Q: What does DFT-r2SCAN give for Nb2Rh2In in P4/mbm?
A: The resistivity–mean free path product along the worst axis is 16.4 ×10⁻¹⁶ Ω m².

Task: estimate the DFT-r2SCAN result for CaAg2P2 in I4/mmm.
Answer: resistivity–mean free path product along the worst axis 35.0 ×10⁻¹⁶ Ω m²

Q: What does DFT-r2SCAN give for IrMo2Pd in Pmm2, orthorhombic?
A: The resistivity–mean free path product along the worst axis is 12.1 ×10⁻¹⁶ Ω m².

Q: What does DFT-r2SCAN give for GaPdSr in P-6m2, hexagonal?
A: The resistivity–mean free path product along the worst axis is 15.8 ×10⁻¹⁶ Ω m².

Task: estimate the DFT-r2SCAN result for Pt8Rh in I4/mmm, tetragonal.
Answer: resistivity–mean free path product along the worst axis 5.80 ×10⁻¹⁶ Ω m² and transport spin polarization P_t 11 %

Q: What does DFT-r2SCAN give for Ga4Sr3Zn2 in P-6m2, hexagonal?
A: The resistivity–mean free path product along the worst axis is 184 ×10⁻¹⁶ Ω m².

Q: What does DFT-r2SCAN give for Nb5Ru6Ga in C2/m?
A: The resistivity–mean free path product along the worst axis is 27.6 ×10⁻¹⁶ Ω m².

Q: What does DFT-r2SCAN give for B4Ba2Pt5 in C2/m, monoclinic?
A: The resistivity–mean free path product along the worst axis is 55.8 ×10⁻¹⁶ Ω m².